Calculated properties

r²SCAN shifted to the HSE06 gap predicts that Sr2RuSbO6 in P2_1/c has a calculated onset above band gap of 0.05 eV, an onset of direct absorption at 10 per μm of 2.04 eV, a direct absorption at 589 nm of 22 per μm and an efficiency of an ideal solar cell 0.5 μm thick by direct absorption of 21.6 %.
r²SCAN shifted to the HSE06 gap predicts that Li2Cr2TiS6 in C2/m has a calculated onset above band gap of 0.15 eV, an onset of direct absorption at 10 per μm of 1.98 eV and an efficiency of an ideal solar cell 0.5 μm thick by direct absorption of 23.7 %.
r²SCAN shifted to the HSE06 gap gives Na2GeOsO6 in P1 a calculated onset above band gap of 0.05 eV, an onset of direct absorption at 10 per μm of 2.45 eV, a direct absorption at 589 nm of 7.8 per μm and an efficiency of an ideal solar cell 0.5 μm thick by direct absorption of 25.1 %.
r²SCAN+rVV10 shifted to the HSE06 gap predicts that K2SnSeS in P21/m has a calculated onset above band gap of 0.18 eV, an onset of direct absorption at 10 per μm of 2.97 eV, a direct absorption at 589 nm of 1.2 per μm and an efficiency of an ideal solar cell 0.5 μm thick by direct absorption of 18.1 %.
r²SCAN shifted to the HSE06 gap gives ordered Mg0.2Cd0.8O in I4/m a calculated onset above band gap of 1.38 eV, an onset of direct absorption at 10 per μm of 3.21 eV, a direct absorption at 589 nm of 0.00 per μm and an efficiency of an ideal solar cell 0.5 μm thick by direct absorption of 3.5 %.
r²SCAN+rVV10 shifted to the HSE06 gap predicts that Tl2HfO3 in P21/m has a calculated onset above band gap of 0.35 eV, an onset of direct absorption at 10 per μm of 2.47 eV, a direct absorption at 589 nm of 0.00 per μm and an efficiency of an ideal solar cell 0.5 μm thick by direct absorption of 12.0 %.
r²SCAN shifted to the HSE06 gap gives Ac3Nb2N5S2 in I4/mmm a calculated onset above band gap of 0.24 eV, an onset of direct absorption at 10 per μm of 1.67 eV, a direct absorption at 589 nm of 13 per μm and an efficiency of an ideal solar cell 0.5 μm thick by direct absorption of 18.9 %.
r²SCAN shifted to the HSE06 gap gives NaIrAsO6 in P-31c a calculated onset above band gap of 0.04 eV, an onset of direct absorption at 10 per μm of 1.98 eV and an efficiency of an ideal solar cell 0.5 μm thick by direct absorption of 28.3 %.
r²SCAN+U+rVV10 shifted to the HSE06 gap gives BaMnH2Cl8 in C2/m a calculated onset above band gap of 0.02 eV, an onset of direct absorption at 10 per μm of 2.69 eV, a direct absorption at 589 nm of 1.2 per μm and an efficiency of an ideal solar cell 0.5 μm thick by direct absorption of 18.4 %.
r²SCAN+rVV10 shifted to the HSE06 gap gives C20H10Cl2N2O2 in P-1 a calculated onset above band gap of 0.07 eV, an onset of direct absorption at 10 per μm of 2.12 eV and an efficiency of an ideal solar cell 0.5 μm thick by direct absorption of 13.4 %.
r²SCAN+U shifted to the HSE06 gap predicts that NbVO4 in I4_1/a has a calculated onset above band gap of 0.37 eV, an onset of direct absorption at 10 per μm of 3.51 eV, a direct absorption at 589 nm of 0.00 per μm and an efficiency of an ideal solar cell 0.5 μm thick by direct absorption of 5.6 %.
r²SCAN+rVV10 shifted to the HSE06 gap gives Tl2OsBr6 in I4/mmm a calculated onset above band gap of 0.26 eV, an onset of direct absorption at 10 per μm of 2.44 eV, a direct absorption at 589 nm of 1.4 per μm and an efficiency of an ideal solar cell 0.5 μm thick by direct absorption of 17.1 %.
r²SCAN shifted to the HSE06 gap gives Ti2ON2 in P1 a calculated onset above band gap of 0.36 eV, an onset of direct absorption at 10 per μm of 2.89 eV, a direct absorption at 589 nm of 0.20 per μm and an efficiency of an ideal solar cell 0.5 μm thick by direct absorption of 14.1 %.
r²SCAN+rVV10 shifted to the HSE06 gap gives K2BaUTe4 in P2/m a calculated onset above band gap of 0.71 eV, an onset of direct absorption at 10 per μm of 2.70 eV, a direct absorption at 589 nm of 0.41 per μm and an efficiency of an ideal solar cell 0.5 μm thick by direct absorption of 11.7 %.
r²SCAN+rVV10 shifted to the HSE06 gap predicts that CsGeH in P2_1/m has a calculated onset above band gap of 0.48 eV, an onset of direct absorption at 10 per μm of 1.89 eV and an efficiency of an ideal solar cell 0.5 μm thick by direct absorption of 18.9 %.
r²SCAN shifted to the HSE06 gap gives Na3P4 in R-3c a calculated onset above band gap of 0.23 eV, an onset of direct absorption at 10 per μm of 2.69 eV, a direct absorption at 589 nm of 0.00 per μm and an efficiency of an ideal solar cell 0.5 μm thick by direct absorption of 13.8 %.
r²SCAN shifted to the HSE06 gap predicts that Y2CuTiS5 in Cmc2_1 has a calculated onset above band gap of 0.14 eV, an onset of direct absorption at 10 per μm of 2.19 eV, a direct absorption at 589 nm of 5.9 per μm and an efficiency of an ideal solar cell 0.5 μm thick by direct absorption of 24.6 %.
r²SCAN+rVV10 shifted to the HSE06 gap predicts that AgBr2Cl6 in C2/c has a calculated onset above band gap of 0.05 eV, an onset of direct absorption at 10 per μm of 1.47 eV, a direct absorption at 589 nm of 4.4 per μm and an efficiency of an ideal solar cell 0.5 μm thick by direct absorption of 29.4 %.
r²SCAN+rVV10 shifted to the HSE06 gap predicts that K2RuONI5 in Pnma has a calculated onset above band gap of 0.25 eV, an onset of direct absorption at 10 per μm of 2.77 eV, a direct absorption at 589 nm of 0.00 per μm and an efficiency of an ideal solar cell 0.5 μm thick by direct absorption of 11.9 %.
r²SCAN shifted to the HSE06 gap predicts that SrAg6O4 in Pnna has a calculated onset above band gap of 0.37 eV, an onset of direct absorption at 10 per μm of 2.85 eV, a direct absorption at 589 nm of 0.013 per μm and an efficiency of an ideal solar cell 0.5 μm thick by direct absorption of 13.4 %.
r²SCAN shifted to the HSE06 gap gives Sr2WN3 in P-1 a calculated onset above band gap of 0.15 eV, an onset of direct absorption at 10 per μm of 2.55 eV, a direct absorption at 589 nm of 2.6 per μm and an efficiency of an ideal solar cell 0.5 μm thick by direct absorption of 23.4 %.
r²SCAN+rVV10 shifted to the HSE06 gap gives Cs2(C6HO4Cl2)2(C6H2O4Cl2)·6H2O in P-1 a calculated onset above band gap of 0.00 eV, an onset of direct absorption at 10 per μm of 2.05 eV and an efficiency of an ideal solar cell 0.5 μm thick by direct absorption of 21.9 %.
r²SCAN+rVV10 shifted to the HSE06 gap gives Ag4SBr2 in P2_1/m a calculated onset above band gap of 0.55 eV, an onset of direct absorption at 10 per μm of 2.82 eV, a direct absorption at 589 nm of 0.00 per μm and an efficiency of an ideal solar cell 0.5 μm thick by direct absorption of 13.1 %.
r²SCAN shifted to the HSE06 gap gives Ag3IF2 in C2/m a calculated onset above band gap of 0.20 eV, an onset of direct absorption at 10 per μm of 3.55 eV, a direct absorption at 589 nm of 0.00 per μm and an efficiency of an ideal solar cell 0.5 μm thick by direct absorption of 16.2 %.
r²SCAN+rVV10 shifted to the HSE06 gap gives BaSrMgSbP in Cmc2_1 a calculated onset above band gap of 0.21 eV, an onset of direct absorption at 10 per μm of 2.39 eV, a direct absorption at 589 nm of 5.2 per μm and an efficiency of an ideal solar cell 0.5 μm thick by direct absorption of 24.1 %.
r²SCAN+rVV10 shifted to the HSE06 gap predicts that CsMg4Sb3 in P4/mmm has a calculated onset above band gap of 1.05 eV, an onset of direct absorption at 10 per μm of 2.96 eV, a direct absorption at 589 nm of 0.52 per μm and an efficiency of an ideal solar cell 0.5 μm thick by direct absorption of 13.7 %.
r²SCAN shifted to the HSE06 gap gives Li2PdRhF8 in Cmmm a calculated onset above band gap of 0.18 eV, an onset of direct absorption at 10 per μm of 2.47 eV, a direct absorption at 589 nm of 0.93 per μm and an efficiency of an ideal solar cell 0.5 μm thick by direct absorption of 17.1 %.
r²SCAN shifted to the HSE06 gap gives Y4CoSe3 in P2/c a calculated onset above band gap of 0.21 eV, an onset of direct absorption at 10 per μm of 1.00 eV, a direct absorption at 589 nm of 27 per μm and an efficiency of an ideal solar cell 0.5 μm thick by direct absorption of 10.4 %.
r²SCAN shifted to the HSE06 gap predicts that LiCeAgSe3 in P2_1/m has a calculated onset above band gap of 0.03 eV, an onset of direct absorption at 10 per μm of 1.26 eV, a direct absorption at 589 nm of 43 per μm and an efficiency of an ideal solar cell 0.5 μm thick by direct absorption of 25.4 %.
r²SCAN+rVV10 shifted to the HSE06 gap predicts that Sr6Sb2AsP in P2_1/c has a calculated onset above band gap of 0.14 eV, an onset of direct absorption at 10 per μm of 2.20 eV, a direct absorption at 589 nm of 5.3 per μm and an efficiency of an ideal solar cell 0.5 μm thick by direct absorption of 26.5 %.
r²SCAN+rVV10 shifted to the HSE06 gap gives I2Cl in C2 a calculated onset above band gap of 0.18 eV, an onset of direct absorption at 10 per μm of 2.58 eV, a direct absorption at 589 nm of 0.00 per μm and an efficiency of an ideal solar cell 0.5 μm thick by direct absorption of 12.6 %.
r²SCAN+rVV10 shifted to the HSE06 gap predicts that CdSn2O2IBr in Cm has a calculated onset above band gap of 0.18 eV, an onset of direct absorption at 10 per μm of 3.30 eV, a direct absorption at 589 nm of 0.00 per μm and an efficiency of an ideal solar cell 0.5 μm thick by direct absorption of 9.3 %.